Computed values

* Cs3LaAc2Te6 (C2/m, no. 12): r2SCAN+rVV10 number of 5p electrons per cesium atom in filled states 6.0, Cs 5p-band center vs. VBM (occupied states) -8.10 eV, number of 5d electrons per lanthanum atom in filled states 1.7, number of 4f electrons per lanthanum atom in filled states 0.2, La 4f-band center vs. VBM (occupied states) -0.56 eV, number of 6d electrons per actinium atom in filled states 1.8
* Y4MgAl3 (P4/mmm, no. 123): r2SCAN meta-GGA number of 4d electrons per yttrium atom in filled states 2.3, normalized first moment of the occupied Y 4d projected density of states about EF -1.77 eV, number of 3p electrons per aluminum atom in filled states 2.3, normalized first moment of the occupied Al 3p projected density of states about EF -2.01 eV
* BaSnS2 (Pmn21, no. 31): r2SCAN+rVV10 number of 5p electrons per barium atom in filled states 6.0, Ba 5p-band center vs. VBM (occupied states) -12.34 eV, number of 5s electrons per tin atom in filled states 1.8, Sn 5s-band center vs. VBM (occupied states) -5.69 eV, number of 5p electrons per tin atom in filled states 1.8, number of 3p electrons per sulfur atom in filled states 5.0
* BaNi3Ge2 (P63/mmc): r2SCAN meta-GGA number of 5p electrons per barium atom in filled states 5.9, normalized first moment of the occupied Ba 5p projected density of states about EF -13.73 eV, number of 3d electrons per nickel atom in filled states 8.9, normalized first moment of the occupied Ni 3d projected density of states about EF -1.87 eV, number of 4s electrons per germanium atom in filled states 1.6, normalized first moment of the occupied Ge 4s projected density of states about EF -8.92 eV
* ZnTa2(P2O7)3 (P21/c, no. 14): r2SCAN meta-GGA number of 2p electrons per oxygen atom in filled states 5.0, O 2p-band center vs. VBM (occupied states) -3.35 eV
* V2WB6 (P6/mmm, no. 191): r2SCAN meta-GGA number of 3d electrons per vanadium atom in filled states 3.9, normalized first moment of the occupied V 3d projected density of states about EF -3.34 eV, number of 5d electrons per tungsten atom in filled states 4.9, normalized first moment of the occupied W 5d projected density of states about EF -5.20 eV, number of 2p electrons per boron atom in filled states 2.6, normalized first moment of the occupied B 2p projected density of states about EF -6.79 eV
* Fe3Ni4Rh (Pmma, no. 51): r2SCAN meta-GGA number of 3d electrons per iron atom in filled states 6.6, normalized first moment of the occupied Fe 3d projected density of states about EF -3.15 eV, number of 3d electrons per nickel atom in filled states 8.8, normalized first moment of the occupied Ni 3d projected density of states about EF -2.27 eV, number of 4d electrons per rhodium atom in filled states 8.4, normalized first moment of the occupied Rh 4d projected density of states about EF -3.21 eV
* BaSrAg4 (Immm, no. 71): r2SCAN meta-GGA number of 5p electrons per barium atom in filled states 6.0, normalized first moment of the occupied Ba 5p projected density of states about EF -14.12 eV, number of 4d electrons per silver atom in filled states 9.9, normalized first moment of the occupied Ag 4d projected density of states about EF -4.93 eV
* YGe (I41/amd, no. 141): r2SCAN meta-GGA number of 4d electrons per yttrium atom in filled states 2.1, normalized first moment of the occupied Y 4d projected density of states about EF -2.18 eV, number of 4s electrons per germanium atom in filled states 1.3, normalized first moment of the occupied Ge 4s projected density of states about EF -8.75 eV, number of 4p electrons per germanium atom in filled states 2.9, normalized first moment of the occupied Ge 4p projected density of states about EF -2.71 eV
* Sr3In2O5Br2 (I4/mmm, no. 139): r2SCAN+rVV10 number of 4p electrons per bromine atom in filled states 5.6, Br 4p-band center vs. VBM (occupied states) -2.46 eV
* SrRu3Sn6 (Cmcm, no. 63): r2SCAN meta-GGA number of 4d electrons per ruthenium atom in filled states 7.6, normalized first moment of the occupied Ru 4d projected density of states about EF -2.23 eV, number of 5s electrons per tin atom in filled states 1.5, normalized first moment of the occupied Sn 5s projected density of states about EF -7.39 eV, number of 5p electrons per tin atom in filled states 2.6, normalized first moment of the occupied Sn 5p projected density of states about EF -3.02 eV
* NbFe3B2 (Cmmm): r2SCAN meta-GGA number of 4d electrons per niobium atom in filled states 4.1, normalized first moment of the occupied Nb 4d projected density of states about EF -2.64 eV, number of 3d electrons per iron atom in filled states 6.8, normalized first moment of the occupied Fe 3d projected density of states about EF -2.67 eV, number of 2p electrons per boron atom in filled states 2.7, normalized first moment of the occupied B 2p projected density of states about EF -4.32 eV
* Sr2PdAg3Ga4 (P-4m2): r2SCAN meta-GGA number of 4d electrons per palladium atom in filled states 9.4, normalized first moment of the occupied Pd 4d projected density of states about EF -3.15 eV, number of 4d electrons per silver atom in filled states 9.7, normalized first moment of the occupied Ag 4d projected density of states about EF -5.34 eV, number of 4s electrons per gallium atom in filled states 1.4, normalized first moment of the occupied Ga 4s projected density of states about EF -6.20 eV
* Ba2AgAu3Ge4 (P-4m2, no. 115): r2SCAN meta-GGA number of 5p electrons per barium atom in filled states 6.0, normalized first moment of the occupied Ba 5p projected density of states about EF -13.35 eV, number of 4d electrons per silver atom in filled states 9.8, normalized first moment of the occupied Ag 4d projected density of states about EF -4.89 eV, number of 5d electrons per gold atom in filled states 9.6, normalized first moment of the occupied Au 5d projected density of states about EF -4.93 eV
* Bi6ScNb3O18 (P1, no. 1): r2SCAN meta-GGA number of 6s electrons per bismuth atom in filled states 1.8, Bi 6s-band center vs. VBM (occupied states) -7.89 eV, number of 6p electrons per bismuth atom in filled states 1.3, Bi 6p-band center vs. VBM (occupied states) -3.37 eV, number of 3d electrons per scandium atom in filled states 1.2, Sc 3d-band center vs. VBM (occupied states) -2.64 eV
* ScMgNiIr (F-43m, no. 216): r2SCAN meta-GGA number of 3d electrons per scandium atom in filled states 2.0, normalized first moment of the occupied Sc 3d projected density of states about EF -2.54 eV, number of 3d electrons per nickel atom in filled states 8.9, normalized first moment of the occupied Ni 3d projected density of states about EF -1.86 eV, number of 5d electrons per iridium atom in filled states 8.4, normalized first moment of the occupied Ir 5d projected density of states about EF -2.64 eV